r²SCAN shifted to the HSE06 gap gives Y3Au3Sb4 (space group I-43d) a n∞ of 4.57, a high-frequency dielectric constant of 20.9, a real refractive index (589 nm) of 5.08, a lowest photon energy with direct absorption coefficient α_dir ≥ 1 μm⁻¹ of 1.25 eV, a computed absorption onset energy minus bandgap of 0.28 eV and a lowest photon energy with direct absorption coefficient α_dir ≥ 10 μm⁻¹ of 1.60 eV.
r²SCAN+rVV10 shifted to the HSE06 gap gives RaLaBr5 (space group C2/c) a n∞ of 1.95, a high-frequency dielectric constant of 3.82, a real refractive index (589 nm) of 2.00, a Δn(λ → ∞) of 0.043, a 589 nm birefringence of 0.047 and a V-number of 29.
r²SCAN+rVV10 shifted to the HSE06 gap predicts that C12H15FN2O4 (space group C2) has a n∞ of 1.70, a high-frequency dielectric constant of 2.90, a real refractive index (589 nm) of 1.73, a Δn(λ → ∞) of 0.270, a 589 nm birefringence of 0.310 and a V-number of 29.
r²SCAN shifted to the HSE06 gap predicts that BaCu2F6 (space group P21/m) has a n∞ of 1.49, a high-frequency dielectric constant of 2.22, a real refractive index (589 nm) of 1.50, a Δn(λ → ∞) of 0.053, a 589 nm birefringence of 0.057 and a V-number of 75.
r²SCAN shifted to the HSE06 gap gives Y13La3O24 (space group C2) a n∞ of 1.90, a high-frequency dielectric constant of 3.62, a real refractive index (589 nm) of 1.93, a Δn(λ → ∞) of 0.004, a 589 nm birefringence of 0.004 and a V-number of 42.
r²SCAN shifted to the HSE06 gap gives Pa2O4Te (space group R-3m) a n∞ of 3.99, a high-frequency dielectric constant of 16.0, a real refractive index (589 nm) of 3.19, a Δn(λ → ∞) of 0.157, a 589 nm birefringence of 0.911 and a lowest photon energy with direct absorption coefficient α_dir ≥ 1 μm⁻¹ of 0.72 eV.
r²SCAN+rVV10 shifted to the HSE06 gap predicts that C12H21NO (space group P-1) has a n∞ of 1.59, a high-frequency dielectric constant of 2.51, a real refractive index (589 nm) of 1.60, a Δn(λ → ∞) of 0.078, a 589 nm birefringence of 0.083 and a V-number of 68.
r²SCAN+rVV10 shifted to the HSE06 gap predicts that ordered Rb0.2Na0.8Br (space group C2/m) has a n∞ of 1.67, a high-frequency dielectric constant of 2.80, a real refractive index (589 nm) of 1.70, a Δn(λ → ∞) of 0.004, a 589 nm birefringence of 0.005 and a V-number of 36.
r²SCAN shifted to the HSE06 gap gives K2C2O4·H2O (space group C2/c) a n∞ of 1.53, a high-frequency dielectric constant of 2.35, a real refractive index (589 nm) of 1.55, a Δn(λ → ∞) of 0.126, a 589 nm birefringence of 0.133 and a V-number of 59.